* tetragonal Cs2PtF4BrCl [I4mm]: HSE06 hybrid DFT unit cell volume (Z = 2) 450.7 Å³, volume per atom 25.04 Å³
* NbPt12Ga3 [P4/mmm]: r2SCAN meta-GGA unit-cell volume 242.2 Å³, number of formula units Z 1
* monoclinic Ti8Si2C3N [Cm]: r2SCAN+rVV10 volume of the unit cell 348.9 Å³, number of atoms in the cell 28
* NbMo2 [I4/mmm]: DFT (PBE) unit cell volume (6 atoms) 98.60 Å³, volume per atom 16.43 Å³
* orthorhombic GaB3Sb2P2 [Cmm2]: MACE-MPA-0 (machine-learned potential) (remark: doubtful: it relaxed to a cell whose proportions differ from the given one's by over 8%) unit cell volume (16 atoms) 268.5 Å³, volume per atom 16.78 Å³
* orthorhombic AgSn4 [Ccce]: HISS volume of the conventional unit cell 507.2 Å³, number of formula units Z 4, volume per atom 25.36 Å³
* monoclinic NiAu2CuSn4 [C2/m]: DFT (PBEsol) volume of the conventional unit cell (Z = 2) 315.6 Å³
* orthorhombic Ba3Ir [Pnma]: r2SCAN meta-GGA volume of the conventional unit cell (Z = 4) 669.4 Å³